Computed values

According to r2SCAN, Mo on La's site in amorphous La2O3 (mean over sites) (remark: the same calculation in HSE06 failed its lab check; a learned potential made the glass) has a transition level above valence band (+3/+2) of 1.83 eV, a transition level above valence band (+2/+1) of 2.23 eV, a transition level above valence band (+1/0) of 2.66 eV, a transition level above valence band (0/-1) of 3.16 eV and a transition level above valence band (+1/-1) of 2.91 eV.
According to r²SCAN with HSE06 band edges, Sn on Sr's site in Sr6SnO8 [Fm-3m] (remark: further charges may be stable) has a transition level above valence band (+2/0) of 2.61 eV and a transition level below conduction band (+2/0) of 1.36 eV.
At the r2SCAN level, a vacancy of N next to interstitial H in BN [F-43m] (remark: v_N–H_i can rearrange into a lower defect) shows a transition level above valence band (+1/0) of 2.89 eV.
According to HSE06, Se on In's site in BaIn2Se4 [Fddd] (site 32h at 0.09 0.3 0.25) (remark: further charges may be stable) has a transition level above valence band (0/-1) of 1.22 eV, a transition level below conduction band (0/-1) of 1.45 eV, a transition level above valence band (-1/-3) of 2.42 eV and a transition level below conduction band (-1/-3) of 0.26 eV.
At the r²SCAN with HSE06 band edges level, the H_i defect in monoclinic Ba3As2P4O16 [C2/c] (remark: further charges may be stable) shows a transition level above valence band (+1/-1) of 3.45 eV and a transition level below conduction band (+1/-1) of 2.71 eV.
At the DD-RSH-CAM level, the H_i defect in monoclinic GaAl2N3 [Cc] shows a transition level above valence band (+1/-1) of 3.58 eV and a transition level below conduction band (+1/-1) of 1.76 eV.
At the DD-RSH-CAM level, the v_N defect in orthorhombic GaAlN2 [Pmc21] (at (0.5, 0.34, 0.87) on the 2b Wyckoff position) (remark: further charges may be stable) shows a transition level above valence band (0/-1) of 4.65 eV and a transition level below conduction band (0/-1) of 0.37 eV.
According to HSE06, interstitial Li in rock-salt CaSe [Fm-3m] has a transition level above valence band (+1/0) of 2.92 eV and a transition level below conduction band (+1/0) of 0.05 eV.
At the HSE06 level, the N_S defect in rhombohedral KLaS2 [R-3m] shows a transition level above valence band (+2/+1) of 1.00 eV, a transition level below conduction band (+2/+1) of 2.49 eV, a transition level above valence band (+1/-1) of 1.37 eV and a transition level below conduction band (+1/-1) of 2.12 eV.
At the r²SCAN with HSE06 band edges level, the v_O defect in ilmenite-type ZnGeO3 (remark: further charges may be stable) shows a transition level above valence band (+2/0) of 3.07 eV and a transition level below conduction band (+2/0) of 1.35 eV.
According to HSE06, the Dy_Ba defect in tetragonal Ba4Zr3O10 [I4/mmm] (at (0, 0, 0.3) on a 4e lattice site) (remark: further charges may be stable; 4f levels left out) has a transition level above valence band (+1/0) of 4.69 eV and a transition level below conduction band (+1/0) of 0.00 eV.
At the r²SCAN with HSE06 band edges level, the Si_Ga defect in tetragonal AgHg2GaS4 [I-42m] shows a transition level above valence band (+1/0) of 1.18 eV and a transition level below conduction band (+1/0) of 0.01 eV.
According to r²SCAN with HSE06 band edges, the Sn_Si defect in beta-Si3N4 [P63/m] has a transition level above valence band (0/-2) of 4.25 eV and a transition level below conduction band (0/-2) of 1.52 eV.
According to HSE06, the Y_Cd defect in rhombohedral CdInPS [R3m] has a transition level above valence band (+1/0) of 1.56 eV and a transition level below conduction band (+1/0) of 0.01 eV.
At the HSE06 level, Sm on Mg's site in Mg2TiO4 [P4122] (site 4c at 0.25 0.25 0.38) (remark: further charges may be stable; 4f levels left out) shows a transition level above valence band (+1/0) of 4.43 eV and a transition level below conduction band (+1/0) of 0.80 eV.
At the r²SCAN+rVV10 with HSE06 band edges level, O on F's site in C20H10BF2N3S4 [P-1] (site 2i at 0.4 0.78 0.13) shows a transition level above valence band (0/-1) of 0.58 eV and a transition level below conduction band (0/-1) of 1.81 eV.
At the HSE06 level, Y on Hf's site next to interstitial F in monoclinic HfO2 [P21/c] (remark: Y_Hf–F_i(+1) can rearrange into a lower defect; Y_Hf–F_i(+1) is lower with its parts further apart; the host may rearrange around Y_Hf–F_i(+1); a lower state of Y_Hf–F_i(+1) may be missing; Y_Hf–F_i(0) can rearrange into a lower defect; the host may rearrange around Y_Hf–F_i(0); Y_Hf–F_i can rearrange into a lower defect) shows a transition level above valence band (+1/0) of 0.51 eV and a transition level below conduction band (+1/0) of 5.17 eV.
According to HSE06, the v_Si defect in monoclinic Ti2Pt2SnSi [Pm] (on the 1a site, fractional coordinates 0.25, 0, 0.24) has a transition level above valence band (+2/+1) of 0.19 eV, a transition level below conduction band (+2/+1) of 1.24 eV, a transition level above valence band (+1/0) of 0.31 eV, a transition level below conduction band (+1/0) of 1.12 eV, a transition level above valence band (0/-1) of 0.63 eV and a transition level below conduction band (0/-1) of 0.80 eV.
At the r2SCAN level, the B_Si–Sc_Si complex in 4H-SiC (remark: at or just beyond a band edge in HSE06) shows a transition level above valence band (+1/0) of -0.20 eV.
At the r²SCAN with HSE06 band edges level, the F_O defect in ferroelectric LiNbO3 (remark: further charges may be stable) shows a transition level above valence band (+1/0) of 4.29 eV.
At the r²SCAN+rVV10 with HSE06 band edges level, the Li_Cd defect in tetragonal AgCd2GaSe4 [I-42m] shows a transition level above valence band (0/-1) of 0.07 eV and a transition level below conduction band (0/-1) of 1.38 eV.
According to DD-RSH-CAM, Te vacancy in Cd7ZnTe8 [F-43m] (site 16e at 0.38 0.38 0.38) (remark: further charges may be stable) has a transition level above valence band (+2/0) of 1.04 eV and a transition level below conduction band (+2/0) of 0.97 eV.
According to r²SCAN with HSE06 band edges, interstitial Sc in wolframite-type ScNbO4 [P2/c] has a transition level above valence band (+3/+2) of 3.65 eV, a transition level below conduction band (+3/+2) of 1.48 eV, a transition level above valence band (+2/+1) of 4.02 eV, a transition level below conduction band (+2/+1) of 1.11 eV, a transition level above valence band (+1/0) of 4.32 eV and a transition level below conduction band (+1/0) of 0.81 eV.
According to r²SCAN+rVV10 with HSE06 band edges, the Bi_F defect in tetragonal BaMgBiF [P4/nmm] has a transition level above valence band (+2/+1) of 0.45 eV, a transition level below conduction band (+2/+1) of 1.05 eV, a transition level above valence band (+1/0) of 0.58 eV, a transition level below conduction band (+1/0) of 0.92 eV, a transition level above valence band (0/-1) of 1.15 eV and a transition level below conduction band (0/-1) of 0.35 eV.